Computed values

orthorhombic GeS₈SiSn₂ in Cmm2 by MACE-MPA-0 (machine-learned potential) → conventional cell volume 521.2 Å³, number of formula units Z 2
Ag2CuAsTe4 in I-4 by r2SCAN+rVV10 → cell volume (16 atoms) 467.2 Å³
monoclinic ClHPbS in C2/m by r2SCAN+rVV10 → unit cell volume (16 atoms) 354.7 Å³
PtSe2Br6 in P-1 by HSE06+D3(BJ) → volume of the unit cell (Z = 1) 269.6 Å³
trigonal In₂S₆Zn₃ in P3m1 by r2SCAN → unit cell volume (Z = 1) 237.5 Å³
WTcCl7 in C2/m by r2SCAN+U+rVV10 → unit-cell volume (36 atoms) 887.8 Å³, volume per atom 24.66 Å³
cubic AcH₃Li in Pm3̄m by r2SCAN → unit cell volume 60.55 Å³, number of atoms in the cell 5
rhombohedral InN₂Sc in R3̄m by PET-OMat-S (machine-learned potential) → cell volume (hexagonal axes, 12 atoms) 147.4 Å³, volume per atom 12.28 Å³
ScZrB24 in R-3m by r2SCAN → cell volume V (hexagonal axes, 78 atoms) 606.8 Å³, volume per atom 7.780 Å³
hexagonal Ba₃GaN₃ in P6₃/m by HSE06 → unit cell volume (14 atoms) 320.3 Å³, volume per atom 22.88 Å³
cochromite (cobalt(II) chromite) by B3LYP → unit cell volume 593.0 Å³, number of formula units Z 8
orthorhombic CoMo in Pmma by PBEsol → cell volume (4 atoms) 49.87 Å³